BaBO2Cl (space group P21, monoclinic) by DFT (r2SCAN) → net magnetic moment 0.00 μB per atom
LiUTe2 (space group R-3m, rhombohedral) by hybrid DFT (HSE06) → net magnetic moment 0.75 μB per atom
Cs4UO5 (space group I4) by DFT-PBEsol → net magnetic moment 0.00 μB per atom
K3Ag3As2 (space group R-3m) by hybrid DFT (HSE06) → net magnetic moment 0.00 μB per atom
MgPtO3 (space group R3c, rhombohedral) by DFT (r2SCAN) → net magnetic moment 0.00 μB per atom
NaCrF3 (space group C2/c, monoclinic) by r2SCAN+rVV10 → net magnetic moment 0.00 μB per atom
InAlO3 (space group R3m, rhombohedral) by optB86b-vdW → net magnetic moment 0.00 μB per atom
Cs5CrS4 (space group P42/nmc) by DFT-PBE → net magnetic moment 0.00 μB per atom
NaVF3 (space group Pnma) by r2SCAN+U+rVV10 → net magnetic moment 0.00 μB per atom
Y2In4O9 (space group P-3c1) by DFT (r2SCAN) → net magnetic moment 0.00 μB per atom
ZrWCo4Ga2 (space group I41/amd, tetragonal) by DFT (r2SCAN) → net magnetic moment 0.50 μB per atom
Cs2CeF6 (space group P-3m1, trigonal) by DFT-PBE → net magnetic moment 0.00 μB per atom
TaO (space group Pm-3m, cubic) by DFT (r2SCAN) → net magnetic moment 0.00 μB per atom
ZnAu2SiSe4 (space group I-4, tetragonal) by r2SCAN+rVV10 → net magnetic moment 0.00 μB per atom
CeCoSi (space group P-62m) by DFT (r2SCAN) → net magnetic moment 0.00 μB per atom
CsCu3O2 (space group P-3m1, trigonal) by r2SCAN+rVV10 → net magnetic moment 0.00 μB per atom
epsilon-In2S3 by DFT-PBE → net magnetic moment 0.00 μB per atom
LiNiFe2F7 (space group P-1, triclinic) by r2SCAN+U → net magnetic moment 0.55 μB per atom
KZnC3Sb (space group P-3m1) by r2SCAN+rVV10 → net magnetic moment 0.00 μB per atom
Li3Sr3H7F2 (space group P4/mmm, tetragonal) by DFT (r2SCAN) → net magnetic moment 0.00 μB per atom
Pt5TlSi (space group P4/mmm, tetragonal) by DFT (r2SCAN) → net magnetic moment 0.00 μB per atom
La2MnAs2S (space group Cmcm) by DFT (r2SCAN) → net magnetic moment 0.00 μB per atom
LaAu5 (space group P6/mmm, hexagonal) by DFT (r2SCAN) → net magnetic moment 0.00 μB per atom
KLiWO4 (space group P63) by r2SCAN+rVV10 → net magnetic moment 0.00 μB per atom